| formula | symmetry | system | method | longest distance from As to its first shell of neighbours [Å] | change in volume [%] |
|---|---|---|---|---|---|
| monoclinic Ga₅Al₃As₈ | #8 | pressure: 2 GPa | r²SCAN | 2.447 | -2.522 |